Computed values

formula  symmetry  theory  result
Sc3CoIn3Ge2  P-62m  r2SCAN meta-GGA  average Bader volume of Sc 12.4 Å3; average Bader volume of Co 17.4 Å3; average Bader volume of In 21.7 Å3; average Bader volume of Ge 26.9 Å3
Cs$_{2}$BaCdBr$_{6}$  P2$_{1}$/c, No. 14  r²SCAN+rVV10  average Bader volume of Cs 40.7 Å3; average Bader volume of Ba 27.4 Å3; average Bader volume of Cd 16.8 Å3; average Bader volume of Br 42.7 Å3
Ca2Cu3Ga5  Ibam  r2SCAN meta-GGA  average Bader volume of Ca 13.9 Å3; average Bader volume of Cu 17.7 Å3; average Bader volume of Ga 19.4 Å3
Na3In3TeS8  R-3m  r2SCAN meta-GGA  average Bader volume of Na 9.5 Å3; average Bader volume of In 15.0 Å3; average Bader volume of Te 19.4 Å3; average Bader volume of S 30.5 Å3